| compound | symmetry | theory | result |
|---|---|---|---|
| monoclinic W4Zn3MgO16 | C2, No. 5 | PET-MAD-S 1.6 (machine-learned potential) | cell volume 524.4 Å³; number of formula units Z 2; volume per atom 10.93 Å³ |
| orthorhombic RuW | Cmmm, No. 65 | hybrid DFT (HSE06) | cell volume (8 atoms) 117.0 Å³ |
| V2Ga3 | P-1 | DFT (PBEsol) | cell volume (5 atoms) 71.28 Å³ |
| cubic Tl3LuB | Pm-3m, No. 221 | DFT (r2SCAN) | cell volume 121.8 Å³; number of atoms in the cell 5; volume per atom 24.36 Å³ |
| KNa2FeO3 | Pnma | r²SCAN+U | cell volume 411.6 Å³; number of formula units Z 4; volume per atom 14.70 Å³ |
| Cd2Hg2STe3 | Cm | Stillinger-Weber (force field) | cell volume 502.6 Å³; number of atoms in the cell 16 |
| Cu2SiTe3 | Imm2 | r²SCAN+rVV10 | cell volume 307.7 Å³; number of atoms in the cell 12 |
| cubic ordered Al0.25In0.75 | Pm-3m, No. 221 | DFT (PBE) | cell volume 99.55 Å³; number of atoms in the cell 4; volume per atom 24.89 Å³ |